According to LDA, the (110) surface of Y2ZrAs3 (I4/mmm) (11.2 Å film) (remark: doubtful: it includes the strain energy of another functional's geometry) has a surface energy γ of 0.81 J/m^2.
According to r2SCAN+rVV10, the (100) face of NiPdP₄ (nickel palladium phosphide) (P1̄, triclinic) (spin-restricted) has a surface energy γ of 1.18 J/m^2.